Calculations on CaLaV₂O₆ (Imm2, #44) (double counting: following, kelvin: 600) with PBEsol+DMFT at 600 K, paramagnetic yield a DMFT-calculated electronic gap of the paramagnet of 0.0 eV, a DFT+DMFT mass enhancement factor of 2.6, a DMFT electronic specific heat coefficient per formula unit of 32.6 mJ/(mol K²), a maximum single-axis long-lived local moment of the paramagnetic phase from DMFT of 1.0 Bohr magnetons and a maximum instantaneous local moment along a single axis (DMFT) of 1.77 Bohr magnetons.
With PBEsol+DMFT at 600 K with a fixed double counting, paramagnetic, we obtain for Fe₂CoRhIr₂ (P3̄m1, #164) (double counting: fixed, kelvin: 600) a DMFT-calculated electronic gap of the paramagnet of 0.0 eV, a maximum single-axis long-lived local moment of the paramagnetic phase from DMFT of 2.6 Bohr magnetons and a maximum instantaneous local moment along a single axis (DMFT) of 2.86 Bohr magnetons.
Calculations on Pd2MnSn (Fm-3m) (double counting: fixed, kelvin: 600) with PBEsol+DMFT at 600 K with a fixed double counting, paramagnetic yield a DMFT-calculated electronic gap of the paramagnet of 0.0 eV, a DFT+DMFT mass enhancement factor of 7.8, a DMFT electronic specific heat coefficient per formula unit of 89.6 mJ/(mol K²), a maximum single-axis long-lived local moment of the paramagnetic phase from DMFT of 4.0 Bohr magnetons and a maximum instantaneous local moment along a single axis (DMFT) of 4.05 Bohr magnetons.
Calculations on La₂NiGaO₆ (P2₁/c, #14) (u: 12.0, double counting: following, kelvin: 600) with PBEsol+DMFT at 600 K with U = 12 eV, paramagnetic yield a DMFT-calculated electronic gap of the paramagnet of 0.0 eV, a maximum single-axis long-lived local moment of the paramagnetic phase from DMFT of 1.0 Bohr magnetons and a maximum instantaneous local moment along a single axis (DMFT) of 1.40 Bohr magnetons.
With PBEsol+DMFT at 600 K with a fixed double counting, paramagnetic, we obtain for Ti₄O₅ (I4/m, #87) (double counting: fixed, kelvin: 600) a DMFT-calculated electronic gap of the paramagnet of 0.0 eV, a DFT+DMFT mass enhancement factor of 1.4, a DMFT electronic specific heat coefficient per formula unit of 12.3 mJ/(mol K²), a maximum single-axis long-lived local moment of the paramagnetic phase from DMFT of 0.2 Bohr magnetons and a maximum instantaneous local moment along a single axis (DMFT) of 1.46 Bohr magnetons.
Calculations on CaFeO₃ (P2₁/m, #11) (double counting: following, kelvin: 600) with PBEsol+DMFT at 600 K with no U on the anions, paramagnetic yield a DMFT-calculated electronic gap of the paramagnet of 0.5 eV, a maximum single-axis long-lived local moment of the paramagnetic phase from DMFT of 3.7 Bohr magnetons and a maximum instantaneous local moment along a single axis (DMFT) of 3.82 Bohr magnetons.
Calculations on TiMn2Au2 (I4/mmm) (double counting: fixed, kelvin: 600) with PBEsol+DMFT at 600 K with a fixed double counting, paramagnetic yield a DMFT-calculated electronic gap of the paramagnet of 0.0 eV, a maximum single-axis long-lived local moment of the paramagnetic phase from DMFT of 3.7 Bohr magnetons and a maximum instantaneous local moment along a single axis (DMFT) of 3.78 Bohr magnetons.
With PBEsol+DMFT at 600 K with a fixed double counting, paramagnetic, we obtain for L12 VPt₃ (double counting: fixed, kelvin: 600) a DMFT-calculated electronic gap of the paramagnet of 0.0 eV, a DFT+DMFT mass enhancement factor of 2.1, a DMFT electronic specific heat coefficient per formula unit of 42.8 mJ/(mol K²), a maximum single-axis long-lived local moment of the paramagnetic phase from DMFT of 1.4 Bohr magnetons and a maximum instantaneous local moment along a single axis (DMFT) of 2.22 Bohr magnetons.
With PBEsol+DMFT at 600 K, paramagnetic, we obtain for CaCrSb (P4/nmm) (double counting: following, kelvin: 600) a DMFT-calculated electronic gap of the paramagnet of 0.3 eV, a maximum single-axis long-lived local moment of the paramagnetic phase from DMFT of 4.6 Bohr magnetons and a maximum instantaneous local moment along a single axis (DMFT) of 4.61 Bohr magnetons.
Calculations on MnMoN₂ (R3m, #160) (double counting: following, kelvin: 600) with PBEsol+DMFT at 600 K, paramagnetic yield a DMFT-calculated electronic gap of the paramagnet of 1.0 eV, a maximum single-axis long-lived local moment of the paramagnetic phase from DMFT of 4.6 Bohr magnetons and a maximum instantaneous local moment along a single axis (DMFT) of 4.64 Bohr magnetons.
Calculations on LaCo2 (P6/mmm) (double counting: fixed, kelvin: 600) with PBEsol+DMFT at 600 K with a fixed double counting, paramagnetic yield a DMFT-calculated electronic gap of the paramagnet of 0.0 eV, a DFT+DMFT mass enhancement factor of 1.9, a DMFT electronic specific heat coefficient per formula unit of 41.1 mJ/(mol K²), a maximum single-axis long-lived local moment of the paramagnetic phase from DMFT of 0.6 Bohr magnetons and a maximum instantaneous local moment along a single axis (DMFT) of 1.55 Bohr magnetons.
With PBEsol+DMFT at 600 K, paramagnetic, we obtain for KMnGaAs2 (I-4m2) (double counting: following, kelvin: 600) a DMFT-calculated electronic gap of the paramagnet of 0.0 eV, a maximum single-axis long-lived local moment of the paramagnetic phase from DMFT of 4.5 Bohr magnetons and a maximum instantaneous local moment along a single axis (DMFT) of 4.58 Bohr magnetons.
Calculations on SrMnP₂ (Cmme, #67) (double counting: following, kelvin: 600) with PBEsol+DMFT at 600 K, paramagnetic yield a DMFT-calculated electronic gap of the paramagnet of 0.0 eV, a maximum single-axis long-lived local moment of the paramagnetic phase from DMFT of 4.0 Bohr magnetons and a maximum instantaneous local moment along a single axis (DMFT) of 4.09 Bohr magnetons.
With PBEsol+DMFT at 600 K with a fixed double counting, paramagnetic, we obtain for Nb3Mn3C (I41md) (double counting: fixed, kelvin: 600) a DMFT-calculated electronic gap of the paramagnet of 0.0 eV, a long-lived local magnetic moment (DMFT) of 2.1 Bohr magnetons and a DMFT local moment μ_loc (instantaneous) of 2.83 Bohr magnetons.
Calculations on Sr₃CrRuO₇ (I4mm, #107) (double counting: following, kelvin: 600) with PBEsol+DMFT at 600 K with no U on the anions, paramagnetic yield a DMFT-calculated electronic gap of the paramagnet of 0.0 eV, a maximum single-axis long-lived local moment of the paramagnetic phase from DMFT of 2.6 Bohr magnetons and a maximum instantaneous local moment along a single axis (DMFT) of 2.84 Bohr magnetons.
With PBEsol+DMFT at 1200 K, paramagnetic, we obtain for La₂MnNbO₆ (P2₁/c, #14) (double counting: following, kelvin: 1200) a DMFT-calculated electronic gap of the paramagnet of 0.4 eV, a maximum single-axis long-lived local moment of the paramagnetic phase from DMFT of 4.8 Bohr magnetons and a maximum instantaneous local moment along a single axis (DMFT) of 4.82 Bohr magnetons.
Calculations on Fe2IrH (P-3m1) (double counting: fixed, kelvin: 600) with PBEsol+DMFT at 600 K with a fixed double counting, paramagnetic yield a DMFT-calculated electronic gap of the paramagnet of 0.0 eV, a DFT+DMFT mass enhancement factor of 3.6, a DMFT electronic specific heat coefficient per formula unit of 50.3 mJ/(mol K²), a maximum single-axis long-lived local moment of the paramagnetic phase from DMFT of 1.7 Bohr magnetons and a maximum instantaneous local moment along a single axis (DMFT) of 2.33 Bohr magnetons.
With PBEsol+DMFT at 600 K with a fixed double counting, paramagnetic, we obtain for Ti3VSn2 (P-6m2) (double counting: fixed, kelvin: 600) a DMFT-calculated electronic gap of the paramagnet of 0.0 eV, a DFT+DMFT mass enhancement factor of 1.8, a DMFT electronic specific heat coefficient per formula unit of 33.1 mJ/(mol K²), a maximum single-axis long-lived local moment of the paramagnetic phase from DMFT of 1.3 Bohr magnetons and a maximum instantaneous local moment along a single axis (DMFT) of 2.37 Bohr magnetons.
With PBEsol+DMFT at 600 K with no U on the anions, paramagnetic, we obtain for NiF₃ (R3̄, #148) (double counting: following, kelvin: 600) a DMFT-calculated electronic gap of the paramagnet of 1.2 eV, a maximum single-axis long-lived local moment of the paramagnetic phase from DMFT of 1.8 Bohr magnetons and a maximum instantaneous local moment along a single axis (DMFT) of 1.84 Bohr magnetons.
With PBEsol+DMFT at 600 K, paramagnetic, we obtain for Ba₃Fe₂O₆ (I4/mmm, #139) (double counting: following, kelvin: 600) a DMFT-calculated electronic gap of the paramagnet of 2.0 eV, a maximum single-axis long-lived local moment of the paramagnetic phase from DMFT of 4.7 Bohr magnetons and a maximum instantaneous local moment along a single axis (DMFT) of 4.69 Bohr magnetons.
With PBEsol+DMFT at 600 K with a fixed double counting, paramagnetic, we obtain for GdFeC2 (Amm2) a DMFT-calculated electronic gap of the paramagnet of 0.0 eV, a DFT+DMFT mass enhancement factor of 1.6, a DMFT electronic specific heat coefficient per formula unit of 13.1 mJ/(mol K²), a DMFT local moment μ_loc (instantaneous) of 1.87 Bohr magnetons and a long-lived local magnetic moment (DMFT) of 0.6 Bohr magnetons.
Calculations on KFeP (P4/nmm) (double counting: fixed, kelvin: 600) with PBEsol+DMFT at 600 K with a fixed double counting, paramagnetic yield a DMFT-calculated electronic gap of the paramagnet of 0.0 eV, a DFT+DMFT mass enhancement factor of 1.8, a DMFT electronic specific heat coefficient per formula unit of 10.2 mJ/(mol K²), a maximum single-axis long-lived local moment of the paramagnetic phase from DMFT of 0.8 Bohr magnetons and a maximum instantaneous local moment along a single axis (DMFT) of 1.97 Bohr magnetons.
With PBEsol+DMFT at 600 K with a fixed double counting, paramagnetic, we obtain for Ti₂MnAl (F4̄3m, #216) (double counting: fixed, kelvin: 600) a DMFT-calculated electronic gap of the paramagnet of 0.0 eV, a maximum single-axis long-lived local moment of the paramagnetic phase from DMFT of 0.6 Bohr magnetons and a maximum instantaneous local moment along a single axis (DMFT) of 2.26 Bohr magnetons.
With PBEsol+DMFT at 600 K with a fixed double counting, paramagnetic, we obtain for ScMnAl (P4₁22, #91) (double counting: fixed, kelvin: 600) a DMFT-calculated electronic gap of the paramagnet of 0.0 eV, a DFT+DMFT mass enhancement factor of 2.7, a DMFT electronic specific heat coefficient per formula unit of 17.1 mJ/(mol K²), a maximum single-axis long-lived local moment of the paramagnetic phase from DMFT of 1.9 Bohr magnetons and a maximum instantaneous local moment along a single axis (DMFT) of 2.75 Bohr magnetons.